r2SCAN with HSE06 band edges predicts that O-site N in gamma-BLiO2 (at the allowed chemical potentials that minimize its formation energy) has a defect formation energy at mid-gap of 1.55 eV.
r2SCAN+rVV10 with HSE06 band edges predicts that Zn vacancy in Mg2CdZnSe4 (I-42m) (remark: further charges may be stable) has a (-1/-2) charge transition level above the VBM of 1.55 eV and a (-1/-2) charge transition level below the CBM of 1.16 eV.
r²SCAN gives MnCo2AuN (P4/mmm) a real part of the dielectric constant at a wavelength of 633 nm of 5.9 and an ε2 at 633 nm of 20.
r²SCAN predicts that As2MgO6Ti (11-20) (P3m1) has a surface ionization potential (IP) of 6.55 eV.
r2SCAN+rVV10 gives melt-quenched amorphous Ge32S5Se13Te50 (remark: a learned potential made the glass; this method failed its lab check; its conductivities tend to be low) a κAF at 300 K of 0.129 W/mK and a heat diffusivity at 300 K of 0.106 mm²/s.
r2SCAN+U+rVV10 gives HMoO9S2 (P21/c) a ratio of bulk to shear moduli (K/G) of 1.55, a P-wave velocity VP of 4.93 km/s, a shear sound velocity of 2.90 km/s, an average elastic wave velocity vm of 3.22 km/s, a θ_Debye of 420 K and a minimum lattice contribution to the thermal conductivity of 1.1 W/mK.
r2SCAN+rVV10 gives GeRbScTe3 (P21/m) an effective mass of holes in the b direction of 0.80 m0, an effective mass of holes in the [101] direction of 0.89 m0 and a hole mass mh at 14 degrees from [10−1] of 49 m0.
r2SCAN+rVV10 gives GdSb2 (Cmce) a ΔHf of -0.89 eV per atom.
r²SCAN gives P4RuSi4 (P1) (remark: signs depend on the cell's orientation) a piezo constant e11 of 0.24 C/m², a piezo constant e12 of 0.08 C/m², a piezo constant e13 of -0.04 C/m², a piezo constant e14 of 0.01 C/m², a piezo constant e15 of 0.03 C/m² and a piezo constant e16 of -0.03 C/m².
r²SCAN gives Au2S2Sb (C2/m) a shear modulus G of 7 GPa and a Young's modulus (Y) of 19 GPa.
r2SCAN+U predicts that O2SnV (C2/m) has a Vzz at the O nucleus of 2.73 ×10²¹ V/m², an asymmetry parameter of the electric field gradient at O of 0.41, a magnitude of the O quadrupole coupling constant of 1.69 MHz and a highest NQR transition frequency for O of 0.492 MHz.
r2SCAN + spin-orbit coupling predicts that C24H12Br2O6 (P-1) has a spin splitting of the valence band of 0.00 meV, a valence-band spin-splitting constant of 0.00 eV Å, a SOC-induced conduction-band spin splitting of 0.00 meV and a coefficient α of the linear-in-k spin splitting in the conduction band of 0.00 eV Å.
r2SCAN+U predicts that Ni2GaSbO6 (R3) has an average frequency weighted by the Ni partial VDOS of 237 1/cm, an average frequency weighted by the Ga partial VDOS of 220 1/cm, an average frequency weighted by the Sb partial VDOS of 240 1/cm and an average frequency weighted by the O partial VDOS of 473 1/cm.
r2SCAN+rVV10 gives the 237Np Mössbauer spectrum of K2NpSe3 (C2/m) an isomeric shift of Np referred to NpAl2 of 0.00 mm/s.
r2SCAN+rVV10 predicts that Bi2C4O6 (C2/m) has a vib. free energy (50 K) of 100 meV per atom, a vib. free energy (100 K) of 97 meV per atom, a vib. free energy (200 K) of 86 meV per atom, a vib. free energy (298 K) of 68 meV per atom, a vib. free energy (600 K) of -17 meV per atom and a vib. free energy (1000 K) of -180 meV per atom.
r²SCAN predicts that Cd2Cs3F9K (P-3m1) has a free-carrier plasma frequency of 0.61 eV, a Fermi velocity vF (rms) of 1.00 ×10⁵ m/s, a ρ0 × λ of 146 ×10⁻¹⁶ Ω m², a plasma frequency along the direction where it is lowest of 0.44 eV, a largest principal plasma frequency of 0.68 eV and a best-axis ρλ of 125 ×10⁻¹⁶ Ω m².
r²SCAN predicts that N6Sc3YZr2 (C2/m) has a reflectivity at 450 nm of 19 %, a reflectivity at 550 nm of 4 %, a reflectivity at 633 nm of 33 % and a reflectivity at 650 nm of 50 %.
r2SCAN+U gives Cd2CrF8Na (Cmmm) a net magnetic moment μ of 0.25 μ_B/atom.
r2SCAN+rVV10 predicts that C22H24N4NiO8 (P-1) has a bulk modulus of 22 GPa.
r²SCAN gives Ti8Al4CO3 (P-3m1) a per-atom electron population of the occupied O(2p) states of 4.9 and an O 2p-band center vs. EF (occupied states) of -7.44 eV.
r2SCAN+D3(BJ) gives SSnTe (P21/c) a ΔHf of -0.28 eV per atom.
r²SCAN gives As4Mg3Ni7 (C2/m) a single-crystal elastic constant C11 of 177 GPa, a single-crystal elastic constant C12 of 94.6 GPa, a single-crystal elastic constant C13 of 111 GPa, a single-crystal elastic constant C22 of 201 GPa, a single-crystal elastic constant C23 of 101 GPa and a single-crystal elastic constant C33 of 193 GPa.
r2SCAN+rVV10 with HSE06 band edges predicts that a Mg-on-Hg antisite defect in Hg2MgSe3 (Imm2) (at the allowed chemical potentials that minimize its formation energy) has a defect formation energy at mid-gap of -0.01 eV.
r²SCAN predicts that Pd3Sc2Y (P4/mmm) (-1.6% biaxial strain parallel to (001)) has a mean atomic volume of 18.7 Å³/atom.
r²SCAN gives a dilute P impurity in Ru5Si2TaZr2 (P4/mbm) (remark: it replaces Si) an E_sol at the solubility limit of 0.48 eV and a volume change of -0.5 Å³ per solute atom.
HSE06 gives PbSb4SnZn2 (I-4) (external pressure of 6 GPa) a mean atomic volume of 29.1 Å³/atom.
r²SCAN predicts that Zn2AlAsO6 (C2/c) (at 600 K) has a frequency at which the normalised accumulated lattice thermal conductivity reaches 50% of 63 1/cm and a frequency at which the normalised accumulated lattice thermal conductivity reaches 90% of 170 1/cm.
r²SCAN predicts that Co2CrW (P4/mmm) has a Vzz at the W nucleus of -2.72 ×10²¹ V/m², an asymmetry parameter of the electric field gradient at W of 0.00, a Vzz at the Cr nucleus of 0.64 ×10²¹ V/m², an asymmetry parameter of the electric field gradient at Cr of 0.00, a magnitude of the Cr quadrupole coupling constant of 2.30 MHz and a highest NQR transition frequency for Cr of 1.15 MHz.
r2SCAN+U shifted to the HSE06 gap gives CNiO3 (Pnma) a photon energy hν at the 1 per micron onset of direct absorption of 5.20 eV, a calculated energy difference ΔE (absorption onset minus band gap) of 0.17 eV, a photon energy hν at the 10 per micron onset of direct absorption of 5.37 eV, a direct-transition absorption coefficient α(589 nm) of 0.00 per μm and an ideal PCE at 0.5 μm absorber thickness (direct transitions only) of 0.0 %.
HSE06 gives Al-site Zr complexed with O-site F in α-Al2O3 (R-3c) (remark: some electrons of F_O–Zr_Al(-3) may be the host's own) a total magnetic moment in charge state -3 of 1 μ_B.
r2SCAN+U gives Ba3CoO6Sc (R-3c) (T = 300 K) a 50% thermal conductivity accumulation frequency at 100 nm grain size of 115 1/cm and a 90% thermal conductivity accumulation frequency at 100 nm grain size of 316 1/cm.
HSE06 gives chalcopyrite BeP2Si a net magnetic moment μ of 0.00 μ_B/atom.